TiNiSb in F-43m by PBE+D3 -> formation energy -0.53 eV/atom
NbPdGe in P-6m2 by DFT (PBEsol) -> formation energy -0.46 eV/atom
CdZnS2 in Pmc21 by HSE06 hybrid DFT -> formation energy -0.86 eV/atom
Ti₃SeS₅ in R3, no. 146 by r2SCAN meta-GGA (remark: doubtful: it includes the strain energy of another functional's geometry) -> formation energy -1.49 eV/atom
TmMn2O5 in Pbam by r2SCAN meta-GGA -> formation energy -2.76 eV/atom
Ba2(PO4)I in P21/c by r2SCAN meta-GGA -> formation energy -2.98 eV/atom
half-Heusler RhZrSb by r2SCAN meta-GGA -> formation energy -1.14 eV/atom
RhLa₂CaS₂O₄ in P1̄, no. 2 by HSE06 hybrid DFT (remark: doubtful: it includes the strain energy of another functional's geometry) -> formation energy -2.29 eV/atom
SrZn2O3 in Cmc21 by HSE06 hybrid DFT -> formation energy -1.94 eV/atom
Mg3AlGaS6 in R3m by OFR2 -> formation energy -1.15 eV/atom
Li2Mn3AlO8 in C2/m by r2SCAN+U -> formation energy -2.33 eV/atom
Al₃Hf₂ScC₅ in P6₃/mmc, no. 194, NM calculation by r2SCAN meta-GGA -> formation energy -0.64 eV/atom
Sc0.733Ca0.267S in Fm-3m, random alloy by r2SCAN meta-GGA -> formation energy -2.16 eV/atom
Bi₂Au₂K₃Cs in Pm, no. 6 by DFT (PBEsol) -> formation energy -0.39 eV/atom
InRhO₄ in P2₁/c, no. 14 by DFT-LDA (remark: doubtful: it includes the strain energy of another functional's geometry) -> formation energy -1.33 eV/atom
CuAl2-type In₂Ag by r2SCAN-L (remark: doubtful: it includes the strain energy of another functional's geometry) -> formation energy -0.02 eV/atom